DFT results

| formula | space group | functional | result |
|---|---|---|---|
| LiAl5S8 | F-43m | DFT-PBE | unit cell volume (56 atoms) 1024 Å³; volume per atom 18.28 Å³ |
| LiBaSn3 | Cmcm | DFT-r2SCAN | unit cell volume 580.6 Å³; number of atoms in the cell 20 |